Calculated properties

Ru₂HfIn [Fm3̄m, No. 225] by DFT-r2SCAN => nearest neighbours (Ru–Hf) 2.78 Å, nearest neighbours (Ru–In) 2.78 Å
Rb₂Re₃Se₆ [C2/c, No. 15] by r2SCAN+rVV10 => nearest neighbours (Se–Se) 2.44 Å, nearest neighbours (Re–Se) 2.50 Å, nearest neighbours (Rb–Se) 3.29 Å
Zr₂Co [Cmcm, No. 63] by DFT-r2SCAN => nearest neighbours (Zr–Co) 2.52 Å
BaNi₄As₂ [Cmmm, No. 65] by DFT-r2SCAN => nearest neighbours (Ni–As) 2.30 Å, nearest neighbours (Ba–As) 3.37 Å
La₇CuBr₁₂ [R3̄, No. 148] by r2SCAN+rVV10 => nearest neighbours (La–Cu) 2.87 Å, nearest neighbours (La–Br) 3.02 Å
Ba₄SbAsO [I4mm, No. 107] by r2SCAN+rVV10 => nearest neighbours (Ba–O) 2.59 Å, nearest neighbours (Ba–As) 3.25 Å, nearest neighbours (Ba–Sb) 3.55 Å
Li4RhPdTl2 [P-4m2] by DFT-r2SCAN => nearest neighbours (Li–Tl) 2.73 Å, nearest neighbours (Rh–Tl) 2.73 Å, nearest neighbours (Li–Li) 2.76 Å, nearest neighbours (Li–Pd) 2.76 Å
CaAl₂SiN₄ [Pmn2₁, No. 31] by DFT-r2SCAN => nearest neighbours (Si–N) 1.73 Å, nearest neighbours (Al–N) 1.87 Å, nearest neighbours (Ca–N) 2.27 Å
Ta₂PtAl [P4mm, No. 99] by DFT-r2SCAN => nearest neighbours (Pt–Al) 2.62 Å, nearest neighbours (Ta–Al) 2.83 Å, nearest neighbours (Ta–Ta) 2.84 Å
La₇Ru₂Ga₂ [Imm2, No. 44] by DFT-r2SCAN => nearest neighbours (La–Ru) 2.66 Å, nearest neighbours (La–Ga) 3.08 Å
LaIrSn2 [Immm] by DFT-r2SCAN => nearest neighbours (Ir–Sn) 2.65 Å, nearest neighbours (La–Sn) 3.22 Å, nearest neighbours (La–Ir) 3.45 Å
Hf₃CP₂ [P3̄m1, No. 164] by DFT-r2SCAN => nearest neighbours (Hf–C) 2.37 Å, nearest neighbours (Hf–P) 2.57 Å
Na2Zn2Si2O7 [Ama2] by DFT-r2SCAN => nearest neighbours (Si–O) 1.61 Å, nearest neighbours (Zn–O) 1.89 Å, nearest neighbours (Na–O) 2.32 Å
Li₂CdSiO₄ [Pmn2₁, No. 31] by DFT-r2SCAN => nearest neighbours (Si–O) 1.64 Å, nearest neighbours (Li–O) 1.94 Å, nearest neighbours (Cd–O) 2.17 Å
MgAl(HPO4)(PO4)·2H2O [P21] by DFT-r2SCAN => nearest neighbours (H–O) 0.97 Å, nearest neighbours (P–O) 1.49 Å, nearest neighbours (Al–O) 1.73 Å, nearest neighbours (Mg–O) 1.99 Å
Dy₆CoTe₂ [P6̄2m, No. 189] by r2SCAN+rVV10 => nearest neighbours (Dy–Co) 2.76 Å, nearest neighbours (Dy–Te) 3.20 Å
Cu₂Ag₅ [I4/mmm, No. 139] by DFT-r2SCAN => nearest neighbours (Cu–Cu) 2.46 Å, nearest neighbours (Cu–Ag) 2.69 Å, nearest neighbours (Ag–Ag) 2.87 Å
Na₄PaU₃N₈ [R3̄m, No. 166] by DFT-r2SCAN => nearest neighbours (U–N) 2.28 Å, nearest neighbours (Pa–N) 2.30 Å, nearest neighbours (Na–N) 2.69 Å
RhAsCl2 [P3m1] by r2SCAN+rVV10 => nearest neighbours (As–Cl) 2.15 Å, nearest neighbours (Rh–As) 2.35 Å, nearest neighbours (Rh–Cl) 2.57 Å
TiP₂S₆ [R3, No. 146] by r2SCAN+rVV10 => nearest neighbours (P–S) 2.03 Å, nearest neighbours (Ti–S) 2.45 Å
LaZr₃ [P4/mmm, No. 123] by DFT-r2SCAN => nearest neighbours (Zr–Zr) 3.18 Å, nearest neighbours (La–La) 3.24 Å
La₃SnO₆ [R3̄, No. 148] by DFT-r2SCAN => nearest neighbours (Sn–O) 2.10 Å, nearest neighbours (La–O) 2.35 Å
Li₄Y₃BiS₈ [R3̄m, No. 166] by DFT-r2SCAN => nearest neighbours (Li–S) 2.70 Å, nearest neighbours (Y–S) 2.74 Å, nearest neighbours (Bi–S) 2.79 Å
AgPt(PO₄)₂ [P1̄, No. 2] by DFT-r2SCAN => nearest neighbours (P–O) 1.52 Å, nearest neighbours (Pt–O) 1.98 Å, nearest neighbours (Ag–O) 2.08 Å